First-principles data

Compound	Space group	Case	Theory	Remark	Result
CuAlF6	R-3	(11-20) surface, 7.3 Å film	r²SCAN	-	surface formation energy 1.0 J m⁻²
Rb2HgSiSe4	#121	keeping the K2HgSiSe4 lattice	GGA-PBEsol	-	lowest ω_opt(Γ) (< 0 if imaginary) 36.75 cm^-1
CsLiFe2Br8	#12	-	HSE	-	calculated direct band gap 2.93 eV
C18H20Cl6N2Si2	#2	-	r²SCAN+rVV10	-	me* 3.60 mₑ
TaMnNi2	#139	-	GGA-PBEsol	-	theoretical density 12.02 g/cc; average nearest-neighbor distance 2.552 Å; lattice parameter along the a axis 3.609 Å; c-axis length 7.496 Å; average nearest-neighbor distance at the 12-coordinate Ni site 2.585 Å
La2Sc2Si2C	I4/mmm	-	r²SCAN	-	αs (opaque sample) 54 %; luminous transmittance T_lum for a 10 nm thin film 35 %; energy width ΔE of the hyperbolic window 0.00 eV; average interband ε₂ between 800 and 2500 nm 20
Ca2Ag15In2	#166	-	r²SCAN	-	nearest-neighbour Ag–Ag distance 2.77 Å; nearest-neighbour In–In distance 2.92 Å; minimum calcium–silver bond distance d_min 3.34 Å
Co3PtSi4	R3	on the lattice of Co3NiSi4	GGA-PBEsol	-	ρab (phonon-limited, 300 K) 33.06 micro-ohm cm; c-axis resistivity due to electron-phonon scattering at 300 K 28.74 micro-ohm cm; electron-phonon coupling constant λ 0.313; mean free path of electrons at 300 K 5.621 nm
MoAl12	#204	-	r²SCAN	-	L* 87; a* value 1; CIE 1976 b* coordinate -1; chroma (C*ab) 1
Na2PtSe2	#36	selenium-site nitrogen, site 4a: 0 0.05 0.26	r²SCAN with HSE06 band edges	-	no-phonon line energy for hole trapping by the defect in charge state -1 1.46 eV; relaxation energy for hole capture in charge state -1 0.37 eV; mean phonon energy of the q → q + 1 hole-capture transition with q = -1 26 meV; Huang–Rhys factor S (lower bound, hole capture, q = -1) 14.6; classical hole capture barrier (q = -1) 0.78 eV; luminescence peak if a centre of charge -1 captures a hole radiatively 1.08 eV
amorphous Ge25Se46S29	-	-	r²SCAN+rVV10	a learned potential made the glass	phonon heat capacity Cv(500 K) in the harmonic approximation 0.379 J/(g K); phonon heat capacity Cv(600 K) in the harmonic approximation 0.382 J/(g K)
Mn6Co5Ga	#8	elements: metals	r²SCAN	-	formation energy E_f of the most favorable swap defect between two different elements -0.14 eV
Ca2NiRhGe2	#115	-	r²SCAN	-	Re(ε) at 633 nm 0.71; imaginary dielectric function ε2(633 nm) 14
BaMnPF	P4/nmm	at 600 K	r²SCAN	-	median mean free path of heat carriers 20 nm; thermal-conductivity-weighted median phonon group velocity 2.2 km/s; median lifetime of the phonons responsible for heat conduction 8.6 ps
Fr2RbCoF6	Immm	-	r²SCAN+U	-	Fr-site Vzz -1.96 ×10²¹ V/m²; quadrupole asymmetry parameter for francium 0.80; Rb-site Vzz -0.58 ×10²¹ V/m²; quadrupole asymmetry parameter for rubidium 0.74; magnitude of the Rb quadrupole coupling constant 1.86 MHz; position of the highest-frequency peak in the rubidium NQR spectrum 1.01 MHz
(221)-oriented Sr6Bi3O surface	#36	-	RPBE	-	adsorption energy of intact N2 (RPBE) -0.21 eV